Q: What does r²SCAN+rVV10 with HSE06 band edges give for La_Ba in barium titanium sulfide (Ba2TiS4) [Pnma, #62] (site 4c at 0.02 0.25 0.17, in the growth that favours it most) (remark: further charges may be stable)?
A: The formation energy at the VBM for charge state +1 is -1.53 eV and the formation energy at the VBM for charge state 0 is 0.95 eV.

Task: estimate the DFT-PBEsol result for tin gallium telluride (SnGa4Te7) [Pc, #7].
Answer: m_e* 0.30 m₀

Task: estimate the PBEsol+DMFT result for TaMn4Os intermetallic [F-43m, #216].
Answer: largest local d moment surviving at long times in the paramagnet 0.458 μ_B, instantaneous d-shell moment (maximum over sites) 2.057 μ_B and mass enhancement m*/m 1.426

Q: What does r²SCAN+rVV10 give for francium vanadium selenide (Fr2VSe3) [Cmcm, #63]?
A: The minimum V–Se interatomic distance is 2.30 Å and the minimum Fr–Se interatomic distance is 3.64 Å.

Q: What does DFT-PBEsol give for magnesium zirconium sulfide (MgZrS2) [P63/mmc, #194] (on the lattice of MgZrSe2)?
A: The C33 is 136.8 GPa, the C44 is 36.86 GPa, the Poisson's ratio ν_H in the Hill approximation is 0.194, the aggregate compressional wave velocity V_P is 5.467 km s⁻¹, the aggregate shear-wave velocity V_S is 3.368 km s⁻¹ and the Debye temperature Θ_D from the average sound velocity is 409.0 K.

Task: estimate the DFT-r2SCAN result for yttrium rhodium fluoride (YRhF6) [R-3, #148] (at 300 K).
Answer: third-order anharmonic force in classically sampled thermal configurations as a percent of the harmonic force 18, percent 4-phonon contribution to τ⁻¹ of heat-carrying phonons 17 and coherences' conductivity κ_C as a percentage of total lattice thermal conductivity 10

Task: estimate the HSE03+SOC result for ZnCuAgSiTe4 [I-4, #82].
Answer: bulk modulus B 48 GPa

Q: What does DFT (LDA) give for Ba4PBr5 [Immm]?
A: The directional harmonic mean hole mass ⟨1/m_h*⟩⁻¹ is 2.390 m₀.

Task: estimate the DFT-PBEsol result for B2CSe [I-42d, #122] (on the lattice of B2CS).
Answer: calculated min. direct gap 0.521 eV

Q: What does DFT-r2SCAN give for AgY4SeS2 [P2/m, #10]?
A: The ε_2 at 0.5 eV excluding the intraband (Drude) term is 38, the ε_2 at 0.75 eV excluding the intraband (Drude) term is 28, the ε_2 at 1 eV excluding the intraband (Drude) term is 26, the ε_2 at 1.25 eV excluding the intraband (Drude) term is 22, the ε_2 at 1.5 eV excluding the intraband (Drude) term is 15 and the ε_2 at 2 eV excluding the intraband (Drude) term is 11.

Q: What does r²SCAN+rVV10 give for calcium aluminum antimonide (Ca3AlSb3) [Cmce, #64]?
A: The electron density-of-states effective mass is 0.46 m₀, the N_c at 300 K is 8e+18 cm⁻³, the energy offset of the second conduction band from the first is 0.25 eV, the hole eff. mass is 0.68 m₀, the hole DOS effective mass is 1.0 m₀ and the N_V (300 K) is 2.6e+19 cm⁻³.

Q: What does DFT-HSE06 give for MnGa11Se30 [P1]?
A: The calculated band-gap energy is 0.80 eV.

Task: estimate the r²SCAN+U result for TiMnTeO6 [P-31c, #163] (at 300 K).
Answer: a-axis lattice thermal conductivity 6.2 W m⁻¹ K⁻¹, lattice contribution to the b-axis thermal conductivity 6.2 W m⁻¹ K⁻¹ and c-axis lattice thermal conductivity 3.9 W m⁻¹ K⁻¹

Task: estimate the DFT-r2SCAN result for nickel tin phosphide (Ni6Sn2P) [P-62m, #189].
Answer: unscreened plasma frequency 3.72 eV, v_F,rms 5.47 ×10⁵ m/s, bulk resistivity × electron mean free path 20.2 ×10⁻¹⁶ Ω m², lowest free-carrier plasma energy 3.55 eV, ħω_p (max) 3.80 eV and ρλ along the most favorable axis 18.6 ×10⁻¹⁶ Ω m²

Task: estimate the DFT-r2SCAN result for Zr3Ge [P42/n] (at 600 K).
Answer: frequency at 50% cumulative lattice thermal conductivity 51 cm⁻¹ and frequency at 90% cumulative lattice thermal conductivity 136 cm⁻¹

Q: What does DFT-r2SCAN give for Sr2In12Ga intermetallic [P4/nbm, #125]?
A: The Fermi-level DOS projected onto Sr 4d orbitals (per eV per Sr atom) is 0.20, the Fermi-level DOS projected onto In 5s orbitals (per eV per In atom) is 0.052, the Fermi-level DOS projected onto In 5p orbitals (per eV per In atom) is 0.18, the Fermi-level DOS projected onto Ga 4s orbitals (per eV per Ga atom) is 0.072 and the Fermi-level DOS projected onto Ga 4p orbitals (per eV per Ga atom) is 0.24.